First-principles data

magnesium rhodium gallium silicide Mg2Rh4GaSi in P4/mmm, #123; r²SCAN; lightness (L*): 76; a*: 0.00; CIELAB b*: 1; chroma (C*ab): 1
barium yttrium copper selenide BaYCuSe3 in P21/m, #11; r²SCAN; net magnetic moment μ: 0.00 μB/atom
YNi4Si in Cmmm; r²SCAN; V/N: 13.3 Å³/atom
rubidium barium tantalum oxide Rb2BaTa2O7 in I4/mmm, #139; r²SCAN; bulk modulus K: 97 GPa
lithium niobium oxide Li7Nb12O24 in P-1, #2; PBEsol+DMFT at 600 K, paramagnetic; m*/m_DFT from DMFT: 1.15; DMFT-calculated electronic heat capacity coefficient per f.u.: 38.7 mJ/(mol K²); DMFT instantaneous local magnetic moment: 1.52 μB; long-time μ_loc (DMFT): 0.16 μB; energy gap from paramagnetic DMFT: 0.0 eV
indium chromium fluoride In2Cr3F8 in P-1, #2; HSE06; ion-clamped dielectric constant: 3.45; index of refraction: 1.86; optical anisotropy Δn: 0.451; reflectance R (hν < Eg): 0.090; clamped-ion polarisability: 23.5 Å³ per formula unit
intermetallic Mn4Al3 in C2/m, #12; r²SCAN; Δa/a (%) per 1% ΔV/V: 0.21; relative change in lattice constant b (%) for a volume expansion of 1%: 0.54; % change in c per 1% change in cell volume: 0.25
calcium manganese nitride Ca3Mn3N5 in P-1, #2; r²SCAN; conduction-band effective mass at 12° from the a axis: 2.7 m_0; electron effective mass at 12° from [1−11]: 3.1 m_0; electron effective mass at 13° from [111]: 5.7 m_0
Rb2CdP2O7 in P21/c, #14; r²SCAN; conduction-band effective mass along a: 0.49 m_0; b-axis electron effective mass: 0.50 m_0; effective electron mass along c*: 0.72 m_0
osmium/diamond(110) Schottky contact; r²SCAN; γ_int: 4.71 J/m^2
intermetallic ScFe4Ga4Al4 in I4/mmm, #139; r²SCAN; first-neighbor distance r(Fe–Al): 2.50 Å; first-neighbor distance r(Fe–Ga): 2.58 Å; first-neighbor distance r(Sc–Ga): 2.84 Å
TaWGeSi3 in P4mm, #99; optB88-vdW; N(E) within ~0.4 eV of EF: 0.243 states/eV per atom
NaH3As2O7 in C2/m, #12; r²SCAN; formation energy: -1.35 eV/atom
C12H14Br2I4N2Pb in P21/c; r2SCAN+rVV10 shifted to the HSE06 gap; photon energy at which the direct absorption coefficient reaches 1 μm⁻¹: 2.84 eV; calculated onset–gap separation (E_onset − E_gap): 0.01 eV; photon energy at which the direct absorption coefficient reaches 10 μm⁻¹: 3.60 eV; direct absorption coefficient at 589 nm: 0.00 per μm; theoretical maximum power conversion efficiency of a 0.5 μm thick solar cell from direct absorption: 5.9 %
intermetallic Y2CuAl3 in P3m1, #156; SG4; formation energy: -0.44 eV/atom
intermetallic ScMgPdAu in F-43m, #216; r²SCAN; bulk modulus K: 109 GPa